Computed values

| Compound | Symmetry | System | Functional | Remark | Result |
|---|---|---|---|---|---|
| gamma-InSe | - | under +2.25% shear between [11̄00] and [112̄0] | vdW-DF2 | - | lowest q = 0 optical phonon frequency ν_opt (minus sign if imaginary) 35.89 cm⁻¹ |
| CoCaSr₃O₆ | R3̄c, rhombohedral | - | r2SCAN+U | - | cv at 298 K 0.494 J/g·K |
| C36 Co₂Ta | - | - | DFT-r2SCAN | - | Fermi-level DOS including spin-orbit effects 1.25 per eV per atom; cohesive energy with SOC 5.69 eV/atom |
| CdAg₂GeTe₂Se₂ | C2, monoclinic | - | DFT-r2SCAN | - | ΔHf -0.28 eV/atom |
| In₄Ni₂Y₅ | Pbam, orthorhombic | - | DFT-r2SCAN | metallic, and in good metals electrons carry most of the heat | bulk/shear modulus ratio 1.81; longitudinal sound velocity 4.33 km/s; transverse wave speed cT 2.44 km/s; average sound speed v_avg 2.72 km/s; TD 283 K; minimum lattice thermal conductivity 0.63 W m-1 K-1 |
| ordered Hf₂Sn₀.₅Si₀.₅ | P4/mcc, tetragonal | - | DFT-r2SCAN | - | ⟨q_Bader⟩(Hf) 0.81 e; ⟨q_Bader⟩(Sn) -1.41 e; ⟨q_Bader⟩(Si) -1.83 e |
| Bi₃SnGaZn | Imm2, orthorhombic | - | BEEF-vdW | - | atomic volume 36.6 A^3/atom |
| PdK₂C₂ | P3̄m1, trigonal | electrons | r2SCAN + SOC | - | thermopower at 600 K for a doping level of 1e+18 cm⁻³ -588 uV/K; thermopower at 600 K for a doping level of 1e+19 cm⁻³ -391 uV/K; thermopower at 600 K for a doping level of 1e+20 cm⁻³ -202 uV/K; thermopower at 600 K for a doping level of 1e+21 cm⁻³ -65 uV/K |
| Re₃S₃Se₂Te | Cm, monoclinic | - | r2SCAN+D3(BJ) | - | ΔHf -0.30 eV/atom |
| MoCs₂Br₆ | Fm3̄m, cubic | Al substituting for Mo (AlMo), site fraction 1/4 | HISS | - | net spin magnetization integrated over the cell 5.019 Bohr magnetons; maximum spin magnetic moment on a single atom 1.565 Bohr magnetons |
| perovskite CaSnO₃ (010) with an orthorhombic InGaN₂ (100) [wurtzite (11-20)] overlayer | - | - | r2SCAN+rVV10 with HSE06 band edges | - | valence-band offset (film minus the substrate) 1.75 eV; conduction-band offset (film minus the substrate) -0.87 eV |
| SnRuTaLi | F4̄3m, cubic | - | DFT-r2SCAN | - | a-axis lattice constant 6.297 angstrom; D_calc 10.84 g/cm^3; average distance from each atom to its closest neighbor 2.727 angstrom |
| Lu2GeI2 | R-3m | - | r2SCAN+rVV10 | - | calculated minimum direct band gap with spin-orbit coupling 0.86 eV |
| NaSi₂N₃ | Cmc2₁, orthorhombic | - | DFT-r2SCAN | - | cv at 298 K 0.747 J/g·K |
| BiSrF₇ | P2₁/m, monoclinic | 300 K | DFT-r2SCAN | - | upper cut-off frequency enclosing 50% of the integrated spectral thermal conductivity κ(ω) 53 cm⁻¹; upper cut-off frequency enclosing 90% of the integrated spectral thermal conductivity κ(ω) 279 cm⁻¹ |
| AgCo₆P₄ | P6̄m2, hexagonal | - | DFT-r2SCAN | - | density of states at the Fermi energy 0.21 per eV per atom |
| Bi23MoSbAs7Te24 | Cm | - | r2SCAN+rVV10 | the magnetic order is undecided | maximum local moment m_max 2.18 Bohr magnetons; magnetic polarization J 0.02 T; E(lowest non-FM order) − E(FM) 1 meV per magnetic atom |
| Ga₂Ni₃IrRe₂ | P4̄m2, tetragonal | lattice fixed to that of Mn₂IrNi₃Ga₂ | BEEF-vdW | - | calculated electronic band gap 0.00 eV |
| YbH₆P₃O₆ | C2/m, monoclinic | - | r2SCAN+rVV10 | - | net magnetic moment μ 0.06 μB/atom |
| Ga₄Ag₆Ca | P6̄m2, hexagonal | - | DFT-r2SCAN | - | ΔHf -0.12 eV/atom |
| Sn₂Hf₄CN | P3̄m1, trigonal | - | DFT-r2SCAN | - | imaginary dielectric function ε2 (interband only) at 3 eV 15; imaginary dielectric function ε2 (interband only) at 5 eV 9.9 |
| ScMnBa₂S₅ | Cmc2₁, orthorhombic | - | DFT-HSE06 | - | calculated minimum direct energy gap 1.07 eV |
| RhBiS | P2₁3, cubic | - | DFT-r2SCAN | - | highest thickness-shear piezoelectric coupling K² 0.2 %; maximum effective transverse piezoelectric stress constant of a clamped thin film 0.21 C m⁻²; maximum harvesting FOM (e31,f)²/(ε_0ε_r) 0.2 GPa |
| cotunnite HfO₂ | Pnma, orthorhombic | C substituting for O (CO), Wyck. 4c, x/a = 0.48, y/b = 0.25, z/c = 0.84 | DD-RSH-CAM | further charges may be stable | (-/2-) CTL above the VBM 3.62 eV; (-/2-) CTL below the CBM 2.05 eV |